DFT results

TaIrRhCo in P-1 / GGA-PBEsol / cell volume per atom 13.6 Å^3/atom
Ag2PtF6 in R-3, #148 / SG4 (remark: doubtful) / hole eff. mass (directional harmonic avg.) 4.591 m_0
BeSe in P42/mnm, #136 / r²SCAN / vibrational frequency with the highest IR intensity 448 cm⁻¹ / infrared intensity I_IR of the strongest IR-active phonon 568 km/mol / total IR intensity 978 km/mol / highest polar LO phonon frequency 610 cm⁻¹
TaRhCu4 in F-43m, #216 / HSE / calculated band gap 0.00 eV
Sr2LaSnO in P4/mmm, #123 / r2SCAN+rVV10 (remark: metallic, and in good metals electrons carry most of the heat) / B/G 1.50 / speed of sound (longitudinal) 4.44 km s⁻¹ / v_t 2.64 km s⁻¹ / average speed of sound 2.92 km s⁻¹ / Debye characteristic temperature 293 K / minimum phonon thermal conductivity 0.61 W/mK
LiSc2BiO6 in R3, #146, -1.5% biaxial strain in the (0001) plane / HSE / cell volume per atom 11.7 Å^3/atom
Y2VO4(AsO4) in I-4m2, #119 / r²SCAN / maximum Pockels coefficient r_max 1.10 pm/V / largest EO figure of merit n³r 7.02 pm/V / maximum n³r/ε with ε along the applied field 0.56 pm/V
Fe5Cu in Cmmm, #65 / r²SCAN / mean net atomic charge of Fe from Bader analysis 0.07 e / mean net atomic charge of Cu from Bader analysis -0.35 e